Q: What does r2SCAN give for the Sc-Rh-Al-Sn compound Sc3RhAl3Sn2 (space group P-62m)?
A: The CIELAB lightness is 74, the a* coordinate in CIELAB color space is 0.00, the colour coordinate b* is -1 and the CIELAB chroma C* is 1.

Q: What does r2SCAN give for the Y-Ag-Al compound YAg4Al2 (space group I4/mmm)?
A: The partial DOS of Y 4d states at E_F per eV and Y atom is 0.95, the partial DOS of Ag 4d states at E_F per eV and Ag atom is 0.055 and the partial DOS of Al 3p states at E_F per eV and Al atom is 0.37.